Calculated properties

r²SCAN gives Al$_{5}$P$_{4}$As in I$\bar{4}$, No. 82 a cell volume of 418.6 Å³ and a number of formula units Z of 2.
revPBE gives rock-salt CsH in Fm$\bar{3}$m, No. 225 a cell volume V (8 atoms) of 289.0 Å³.
rVV10 gives Sr$_{2}$TeCl$_{2}$ in P$\bar{3}$m1, No. 164 a conventional cell volume (Z = 1) of 160.8 Å³ and a volume per atom of 32.16 Å³.
PET-MAD-S 1.6+D3(BJ) (machine-learned potential) gives yttrium scandium aluminum nitride (YScAl$_{4}$N$_{6}$) in Pm, No. 6 a unit-cell volume of 119.5 Å³ and a number of formula units Z of 1.